Computed values

Within r2SCAN, ThZr2F12 (C2/m) is found to have an electron effective mass of 3.70 m_0. Cl7 Rb3 V1 (#127) was studied in r2SCAN+U+rVV10, where its electron effective mass equals 1.90 m_0. Within r2SCAN, In1 Nb1 O4 (#63) is found to have an electron effective mass of 0.80 m_0. C40H24N6O8Zn2 (#2) was studied in r2SCAN+rVV10, where its electron effective mass equals 6.80 m_0. Within r2SCAN, Ga1 Na1 S4 Si1 (#63) is found to have an electron effective mass of 0.37 m_0. Within r2SCAN, B4 Ga1 N3 P2 (#160) is found to have an electron effective mass of 0.45 m_0. Within r2SCAN, Hf2 Ni1 S4 (#8) is found to have an electron effective mass of 0.83 m_0. Cd1 F3 In1 (#221) was studied in vdW-DF-cx, where its electron effective mass equals 0.56 m_0.